Simulation summary

| crystal | space group | functional | remark | magnetic moment [μB/formula unit] |
|---|---|---|---|---|
| B2 AuTi | Pm3̄m, No. 221 | SCAN | another spin order may be lower | 1.06 |
| Pd₄Na₃Ge₄ | I4̄3m, No. 217 | r2SCAN | - | 0.00 |
| CrMgKF₆ | Imma, No. 74 | r2SCAN | another spin order may be lower | 3.00 |
| BiTiZr | P4/nmm, No. 129 | r2SCAN | - | 0.00 |
| GaEr | Cmcm, No. 63 | PBEsol | - | 2.67 |
| MnGe₂Se₄ | Pnma, No. 62 | r2SCANh | - | 0.00 |
| Al₂Se₃ | Cc, No. 9 | r2SCAN+rVV10 | - | 0.00 |
| CsCl-type CuTi | - | r2SCAN | - | 0.95 |